First-principles data

We ran HSEsol on tetragonal Ni2RuW5 (P-4m2) and found that its volume of the unit cell (Z = 1) is 111.3 Å³ and its volume per atom is 13.91 Å³.
We ran MACE-MPA-0 (machine-learned potential) on orthorhombic Ge3O4 (Pbam) (remark: doubtful: it relaxed to a cell whose proportions differ from the given one's by over 8%) and found that its volume of the unit cell is 192.2 Å³ and its number of atoms in the cell is 14.
When hexagonal Ni6ZrSi4 (P-6m2) is calculated with r2SCAN+rVV10, the volume of the unit cell is 131.4 Å³ and the number of formula units Z is 1.
When tetragonal NbV (P4/nmm) is calculated with hybrid DFT (HSE06), the volume of the unit cell is 61.88 Å³, the number of formula units Z is 2 and the volume per atom is 15.47 Å³.
When cubic InZnSc2 (Fm-3m) is calculated with hybrid DFT (HSE06), the volume of the unit cell (Z = 4) is 330.8 Å³.
When trigonal CoCl2 (P-3m1) is calculated with DFT-LDA, the volume of the unit cell is 52.29 Å³, the number of atoms in the cell is 3 and the volume per atom is 17.43 Å³.
We ran BEEF-vdW on tetragonal AuLaBa2 (P4/mmm) and found that its volume of the unit cell (4 atoms) is 164.6 Å³.
When trigonal AlZnAu2In (P3m1) is calculated with hybrid DFT (HSE06), the volume of the unit cell (5 atoms) is 96.65 Å³.
When rhombohedral Au3La3SbP2H3 (R3) is calculated with DFT-LDA, the volume of the unit cell (hexagonal axes, Z = 3) is 640.1 Å³.
We ran GFN1-xTB (tight binding) on Ti2Mo2SSe7 (P3m1) (remark: doubtful: it relaxed to a cell whose proportions differ from the given one's by over 8%) and found that its volume of the unit cell is 234.2 Å³, its number of formula units Z is 1 and its volume per atom is 19.52 Å³.
When orthorhombic AuP2I (Pmma) is calculated with PET-OMat-S (machine-learned potential), the volume of the unit cell is 202.0 Å³, the number of atoms in the cell is 8 and the volume per atom is 25.25 Å³.
When trigonal Hg3SSe2 (P3m1) is calculated with PET-MAD-S 1.6 (machine-learned potential), the volume of the unit cell (12 atoms) is 342.8 Å³.
We ran DFT (r2SCAN) on rhombohedral CuO (R3m) and found that its volume of the unit cell (hexagonal axes) is 199.9 Å³ and its number of atoms in the cell is 18.
When tetragonal Sn2Au2Y (P4/nmm) is calculated with PET-OMat-S (machine-learned potential), the volume of the unit cell (Z = 2) is 242.3 Å³.
When Ce2In4SnBi (I4/mmm) is calculated with DFT (r2SCAN), the volume of the unit cell is 432.5 Å³, the number of atoms in the cell is 16 and the volume per atom is 27.03 Å³.
When tetragonal Lu4CGa2 (I4/mmm) is calculated with SevenNet-0 (machine-learned potential), the volume of the unit cell (14 atoms) is 322.6 Å³.